1. Hg₃PbTe₄ (Pm3̄m): LDA unit cell volume 218.8 Å³, number of formula units Z 1
2. TiS3 (P21/m): optB88-vdW cell volume (8 atoms) 151.3 Å³, volume per atom 18.92 Å³
3. LaRu₂GeSi (I4mm): vdW-DF3-opt2 unit cell volume (10 atoms) 181.2 Å³
4. BeCd₂ZnAs₈ (P1̄): r2SCAN+rVV10 cell volume (24 atoms) 571.7 Å³, volume per atom 23.82 Å³